Q: What does PBEsol+DMFT give for Ti2CaO4 (#63)?
A: The largest local d moment surviving at long times in the paramagnet is 0.222 Bohr magnetons and the max. instantaneous d moment is 1.335 Bohr magnetons.

Task: estimate the r2SCAN+rVV10 result for Pd2BaSb2 (#11).
Answer: Sb 5p PDOS per atom integrated over occupied states 3.7 and Sb 5p-band center vs. EF (occupied states) -3.09 eV

Task: estimate the HSE06+SOC result for electrons as charge carriers in Ga2GeS (#122).
Answer: thermopower S with 1e+18 carriers/cm³ at 900 K -418 μV/K, thermopower S with 1e+19 carriers/cm³ at 900 K -254 μV/K and thermopower S with 1e+20 carriers/cm³ at 900 K -183 μV/K

Task: estimate the the study of a defect in HSE06 (with r2SCAN's lattice and size correction) result for a substitutional phosphorus impurity at the sulfur site in ScZnCsSeS2 (#36).
Answer: donor level below the CBM (HSE06) 2.44 eV, HSE06 defect acceptor level above the VBM 0.76 eV and HSE06 ionization energy of the deepest defect level, measured from the nearer band edge 0.76 eV

Task: estimate the r2SCAN with HSE06 band edges result for a rubidium vacancy in RbOH·H2O (#36) (remark: further charges may be stable).
Answer: number of unpaired electrons (q = 0) 1 and number of unpaired electrons (q = -1) 0.00

Task: estimate the r²SCAN result for GaNiIrMg (#216).
Answer: E_f -0.44 eV per atom

Q: What does r2SCAN+rVV10 give for MgTe (#194)?
A: The modulus of rigidity (G) is 12 GPa and the elastic modulus (E) is 33 GPa.

Task: estimate the r2SCAN+rVV10 result for Ba6Pd2Au (C2/m).
Answer: DOS at the Fermi level (SOC included) 0.71 per eV per atom

Q: What does r2SCAN+U give for a neutral oxygen vacancy in Mn6AuP7O24 (#11)?
A: The ΔM_tot per vacancy is 0.00 Bohr magnetons.

Task: estimate the GGA-PBEsol result for ordered Ge0.4Si0.6 (#160).
Answer: lowest zone-center optical phonon frequency (negative if imaginary) 58.47 1/cm, direction-averaged lattice contribution to the thermal conductivity at 300 K 63.14 W/mK, κph(300 K) perpendicular to the c axis 70.51 W/mK, κL,c(300 K) 48.38 W/mK and average lattice thermal conductivity of the isotopically pure crystal at 300 K 73.66 W/mK

Q: What does r²SCAN give for CrAl2InS6 (#15)?
A: The formation energy relative to the convex hull is 45 meV per atom, the cohesive energy per atom is 4.13 eV per atom and the mass density is 3.40 g/cc.

Q: What does r²SCAN give for TaRu7 (P-6m2) (at 300 K)?
A: The median mean free path (MFP) of heat-conducting phonons is 24 nm, the median group velocity of heat-carrying phonons is 2.4 km/s and the median lifetime of heat-carrying phonons is 12 ps.

Task: estimate the HSE06 result for a substitutional nitrogen impurity at the oxygen site in tetragonal TiMg2O4 (8d: 0.26, 0.48, 0.98) (remark: further charges may be stable).
Answer: (0/−) CTL above the VBM 2.02 eV and (0/−) CTL below the CBM 3.21 eV

Q: What does r²SCAN give for SnCaNaK (#216)?
A: The formation energy relative to the convex hull is 41 meV per atom, the cohesive energy per atom is 2.18 eV per atom, the mass density is 2.99 g/cc and the ΔHf (incl. SOC) is -0.363 eV per atom.

Task: estimate the r²SCAN result for IrMg2BiO8 (#65).
Answer: N(EF) 0.15 per eV per atom

Q: What does rVV10 give for Ge substituting for In in Cu2InBi2Se2O4 (I4/mmm) (1 in 4)?
A: The mean density of states in a window of roughly ±0.4 eV centred on EF is 0.252 states/eV per atom.

Q: What does GGA-PBEsol give for AlY3O6 (#146) (at 6 GPa) (remark: doubtful)?
A: The directionally averaged hole effective mass (harmonic mean) is 2.074 m0.

Q: What does r2SCAN+SOC give for electrons in Al6(BO3)5F3 (P63/m)?
A: The thermopower S with 1e+18 carriers/cm³ at 300 K is -428 μV/K, the thermopower S with 1e+19 carriers/cm³ at 300 K is -236 μV/K and the thermopower S with 1e+20 carriers/cm³ at 300 K is -81 μV/K.

Task: estimate the r2SCAN with HSE06 band edges result for an interstitial hydrogen atom in Y2C3N6 (#167).
Answer: (+/−) CTL above the VBM 2.96 eV and (+/−) CTL below the CBM 2.26 eV

Q: What does r²SCAN give for WTa3Zr2 (#166)?
A: The real dielectric function ε1(633 nm) is 6.6 and the imaginary part of the dielectric constant at a wavelength of 633 nm is 26.

Task: estimate the r2SCAN+rVV10 result for InBa3Se4Br (#140).
Answer: one-dimensional rms displacement of Ba atoms at 298 K 0.123 Å, one-dimensional rms displacement of In atoms at 298 K 0.104 Å, one-dimensional rms displacement of Se atoms at 298 K 0.126 Å and one-dimensional rms displacement of Br atoms at 298 K 0.156 Å

As measured, SiTe (amorphous) has an optical gap of 1.24 eV (mobility edge to mobility edge transition, pump-probe reflectivity).
Q: What does HSE06 give for SiTe (#164)?
A: The calculated VBM–CBM gap is 0.00 eV.

Task: estimate the r2SCAN+rVV10 shifted to the HSE06 gap result for C10H13ClN4O (#9).
Answer: index of refraction at 589 nm for light polarized 9° from the c-axis 1.74, index of refraction for b-polarized light (589 nm) 1.90 and n (λ = 589 nm, E nearly ⊥ bc) 1.90

Q: What does r²SCAN give for Ga4PtRh3Sr2 (#115)?
A: The intensity reflection coefficient at 450 nm is 54 %, the intensity reflection coefficient at 550 nm is 59 %, the intensity reflection coefficient at 633 nm is 63 % and the intensity reflection coefficient at 650 nm is 63 %.

Q: What does r²SCAN give for rocksalt HfN (#225) (600 K)?
A: The 50% quantile of the κL-weighted phonon frequency distribution is 93 1/cm and the 90% quantile of the κL-weighted phonon frequency distribution is 139 1/cm.

Q: What does WC give for CsRbHgTe (F-43m)?
A: The V/N is 40.3 Å3/atom.

Q: What does r²SCAN give for In2Ca5Si2 (#64)?
A: The Ca-3d N(EF) per eV per Ca atom is 0.41, the In-5s N(EF) per eV per In atom is 0.026, the In-5p N(EF) per eV per In atom is 0.86 and the Si-3p N(EF) per eV per Si atom is 0.79.

Q: What does r²SCAN give for Ti2ZrO6 (#8) (300 K)?
A: The lattice component of thermal conductivity (κl) is 2.4 W/mK, the isotopically pure κph is 2.4 W/mK, the polycrystalline lattice thermal conductivity (100 nm grain size) is 2.2 W/mK, the lattice thermal diffusivity αL is 0.91 mm²/s, the CV/V is 2.66 MJ/(m³ K) and the heat-capacity-weighted anharmonic linewidth-to-frequency ratio in percent is 6.9.

Task: estimate the r2SCAN+rVV10 result for GaIrBa2N (#123).
Answer: Bader volume averaged over Ba sites 26.7 Å³, Bader volume averaged over Ir sites 27.9 Å³, Bader volume averaged over Ga sites 33.7 Å³ and Bader volume averaged over N sites 12.4 Å³

Task: estimate the r2SCAN+rVV10 result for Ta2TiSe6 (#12).
Answer: geometric thickness of one layer (without vdW radii) 3.23 Å, bulk layer spacing d 6.38 Å and shortest interlayer contact 3.73 Å

Task: estimate the r²SCAN result for AgPd3Zr6Hf2 (#123) (remark: metallic, and in good metals electrons carry most of the heat).
Answer: Pugh ratio (K/G) 2.51, longitudinal sound velocity 4.60 km/s, transverse wave speed cT 2.34 km/s, average sound velocity 2.63 km/s, θ_Debye 287 K and lower limit of lattice thermal conductivity 0.70 W/mK

Q: What does r2SCAN with HSE06 band edges give for an iron vacancy in marcasite-type FeSe2 (#58) (remark: further charges may be stable)?
A: The zero-phonon line for electron capture in charge state 0 is 0.85 eV, the lattice relaxation energy for electron capture by the 0 charge state is 0.12 eV, the mean phonon energy Eph for capture of an electron by the 0 charge state is 32 meV, the lower limit of the Huang-Rhys parameter for electron capture at q = 0 is 3.7, the classical energy barrier to non-radiative electron capture by the defect in charge state 0 is 1.10 eV and the vertical emission energy for radiative electron capture by the 0 state is 0.73 eV.